First-principles data

According to r2SCAN, ordered Ba$_{0.75}$Sr$_{0.25}$Au (space group #229) has a wavelength at the reflectance minimum of 430 nm and a reflectance at the dip minimum of 11 %.

According to r2SCAN, TiFeCuAl (space group #216) has a wavelength at the reflectance minimum of 560 nm and a reflectance at the dip minimum of 46 %.

At the r2SCAN level, Ta2Ni3Pt4 (space group C2/m) shows a wavelength at the reflectance minimum of 660 nm and a reflectance at the dip minimum of 54 %.

At the r2SCAN level, BaAgAl$_{2}$ (space group #166) shows a wavelength at the reflectance minimum of 430 nm and a reflectance at the dip minimum of 39 %.

At the r2SCAN level, BaRhZn (space group #187) shows a wavelength at the reflectance minimum of 460 nm and a reflectance at the dip minimum of 48 %.

According to r2SCAN, Y$_{3}$AuGe$_{3}$ (space group #12) has a wavelength at the reflectance minimum of 720 nm and a reflectance at the dip minimum of 43 %.

At the r2SCAN level, SrAuSn$_{2}$ (space group #11) shows a wavelength at the reflectance minimum of 520 nm and a reflectance at the dip minimum of 47 %.

At the r2SCAN level, Fe$_{2}$HfSn (space group #225) shows a wavelength at the reflectance minimum of 520 nm and a reflectance at the dip minimum of 36 %.

At the r2SCAN level, Hf$_{2}$Si (space group #189) shows a wavelength at the reflectance minimum of 410 nm and a reflectance at the dip minimum of 37 %.

At the r2SCAN level, BaPdZnGa2 (space group I-4m2) shows a wavelength at the reflectance minimum of 530 nm and a reflectance at the dip minimum of 51 %.

According to r2SCAN, Ti$_{3}$CrMn$_{4}$ (space group #123) has a wavelength at the reflectance minimum of 560 nm and a reflectance at the dip minimum of 44 %.

At the r2SCAN level, TaVGeC (space group #187) shows a wavelength at the reflectance minimum of 560 nm and a reflectance at the dip minimum of 49 %.

At the r2SCAN level, ScMgIr$_{4}$ (space group #216) shows a wavelength at the reflectance minimum of 720 nm and a reflectance at the dip minimum of 62 %.

At the r2SCAN level, ZrTa$_{3}$Nb$_{4}$ (space group #123) shows a wavelength at the reflectance minimum of 540 nm and a reflectance at the dip minimum of 43 %.

At the r2SCAN level, BaCa$_{3}$Pd (space group #221) shows a wavelength at the reflectance minimum of 400 nm and a reflectance at the dip minimum of 36 %.

According to r2SCAN, Y$_{5}$RhPd$_{2}$ (space group #55) has a wavelength at the reflectance minimum of 470 nm and a reflectance at the dip minimum of 35 %.

At the r2SCAN level, CaZn$_{4}$Sn$_{3}$ (space group #123) shows a wavelength at the reflectance minimum of 620 nm and a reflectance at the dip minimum of 56 %.

According to r2SCAN, BaAlSn (space group Pnma) has a wavelength at the reflectance minimum of 630 nm and a reflectance at the dip minimum of 43 %.

At the r2SCAN level, PdAsS (space group Pca21) shows a wavelength at the reflectance minimum of 460 nm and a reflectance at the dip minimum of 42 %.

At the r2SCAN+rVV10 level, Sr$_{3}$AgGa (space group #63) shows a wavelength at the reflectance minimum of 490 nm and a reflectance at the dip minimum of 43 %.

At the r2SCAN+rVV10 level, CaLa$_{5}$P$_{6}$ (space group #12) shows a wavelength at the reflectance minimum of 410 nm and a reflectance at the dip minimum of 26 %.

According to r2SCAN, Sc$_{4}$Pd$_{2}$AuIn (space group #166) has a wavelength at the reflectance minimum of 440 nm and a reflectance at the dip minimum of 32 %.

According to r2SCAN, Zr12Co6In (space group Im-3) has a wavelength at the reflectance minimum of 540 nm and a reflectance at the dip minimum of 53 %.

At the r2SCAN level, Sc3Mg2Ga4 (space group C2/m) shows a wavelength at the reflectance minimum of 480 nm and a reflectance at the dip minimum of 46 %.

At the r2SCAN level, LaIr$_{4}$Zn (space group #187) shows a wavelength at the reflectance minimum of 430 nm and a reflectance at the dip minimum of 50 %.

According to r2SCAN+rVV10, SrCa$_{2}$F (space group #227) has a wavelength at the reflectance minimum of 460 nm and a reflectance at the dip minimum of 43 %.

At the r2SCAN level, La$_{2}$ScPt$_{3}$Si$_{4}$ (space group #115) shows a wavelength at the reflectance minimum of 550 nm and a reflectance at the dip minimum of 43 %.

According to r2SCAN, Sr$_{3}$IrIn (space group #59) has a wavelength at the reflectance minimum of 550 nm and a reflectance at the dip minimum of 44 %.

According to r2SCAN, BaAu$_{2}$Al (space group #194) has a wavelength at the reflectance minimum of 400 nm and a reflectance at the dip minimum of 24 %.

According to r2SCAN, Ir$_{3}$Sn$_{4}$ (space group #166) has a wavelength at the reflectance minimum of 440 nm and a reflectance at the dip minimum of 42 %.

According to r2SCAN, Sr$_{2}$ZnGa (space group #225) has a wavelength at the reflectance minimum of 620 nm and a reflectance at the dip minimum of 58 %.

At the r2SCAN level, SrAgAl$_{3}$ (space group #63) shows a wavelength at the reflectance minimum of 440 nm and a reflectance at the dip minimum of 50 %.